Computed values

formula  space group  functional  calculated min. direct gap [eV]
V2Ni4O9  #165  r²SCAN+U  1.30